r2SCAN run on cubic Yb₂RuH₆ (Fm3̄m, no. 225), evaluated at temperature T = 300 K finished: median phonon group velocity (heat-carrying modes) = 2.2 km/s
r2SCAN run on monoclinic Na₂Si₂O₅ (P2₁/c, no. 14), evaluated at temperature T = 600 K finished: median group velocity of heat-carrying phonons along the direction of lowest thermal conductivity = 2.2 km/s, τ_median of heat carriers along the axis of smallest κ = 3.4 ps
r2SCAN run on MnGeO (Imm2), at 300 K finished: median group velocity of heat-carrying phonons along the direction of highest thermal conductivity = 2.1 km/s, median τph (heat carriers, highest-κ direction) = 1.8 ps
r2SCAN run on stranskiite (CuZn₂(AsO₄)₂), evaluated at temperature T = 300 K finished: median group velocity of heat-carrying phonons along the direction of lowest thermal conductivity = 1.5 km/s, τ_median of heat carriers along the axis of smallest κ = 11 ps
r2SCAN+U+rVV10 run on hexagonal CsNiI₃ (P6₃/mmc, no. 194), evaluated at temperature T = 300 K finished: median group velocity of heat-carrying phonons along the direction of lowest thermal conductivity = 1.0 km/s, τ_median of heat carriers along the axis of smallest κ = 7.8 ps
r2SCAN run on SrMnPtO6 (P312), at 600 K finished: median group velocity of heat-carrying phonons along the direction of lowest thermal conductivity = 1.6 km/s, τ_median of heat carriers along the axis of smallest κ = 5.4 ps
r2SCAN run on monoclinic SrPd(SeO₃)₂ (C2/c, no. 15), evaluated at temperature T = 600 K finished: median group velocity of heat-carrying phonons along the direction of lowest thermal conductivity = 1.2 km/s, τ_median of heat carriers along the axis of smallest κ = 3.6 ps
r2SCAN+rVV10 run on monoclinic UB₂O₆ (C2/c, no. 15), evaluated at temperature T = 300 K finished: median group velocity of heat-carrying phonons along the direction of lowest thermal conductivity = 1.4 km/s
r2SCAN run on La2Hf2O5S2 (I4/mmm), at 600 K finished: median group velocity of heat-carrying phonons along the direction of highest thermal conductivity = 2.2 km/s, median τph (heat carriers, highest-κ direction) = 7.8 ps
r2SCAN run on orthorhombic Ta₃S₂ (Aem2, no. 39), evaluated at temperature T = 600 K finished: median group velocity of heat-carrying phonons along the direction of highest thermal conductivity = 1.7 km/s, median τph (heat carriers, highest-κ direction) = 15 ps
r2SCAN run on HP-KB₃O₅, evaluated at temperature T = 300 K finished: median group velocity of heat-carrying phonons along the direction of lowest thermal conductivity = 1.4 km/s, τ_median of heat carriers along the axis of smallest κ = 1.5 ps
r2SCAN+U run on orthorhombic NiPtO₄ (Cmmm, no. 65), evaluated at temperature T = 600 K finished: median group velocity of heat-carrying phonons along the direction of highest thermal conductivity = 3.1 km/s, median τph (heat carriers, highest-κ direction) = 7.2 ps
r2SCAN run on rhombohedral NaZnHSe (R3̄m, no. 166), evaluated at temperature T = 300 K finished: median group velocity of heat-carrying phonons along the direction of highest thermal conductivity = 1.5 km/s, median τph (heat carriers, highest-κ direction) = 5.6 ps
r2SCAN+U run on rhombohedral MgNiMn₃O₈ (R3̄m, no. 166), evaluated at temperature T = 600 K finished: median group velocity of heat-carrying phonons along the direction of highest thermal conductivity = 3.7 km/s, median τph (heat carriers, highest-κ direction) = 4.4 ps
r2SCAN+U run on Cr(SO4)F (C2/c), at 600 K finished: median group velocity of heat-carrying phonons along the direction of highest thermal conductivity = 3.2 km/s, median τph (heat carriers, highest-κ direction) = 2.2 ps
r2SCAN run on monoclinic AgGa(SeO₄)₂ (C2/m, no. 12), evaluated at temperature T = 300 K finished: median group velocity of heat-carrying phonons along the direction of lowest thermal conductivity = 1.0 km/s, τ_median of heat carriers along the axis of smallest κ = 1.0 ps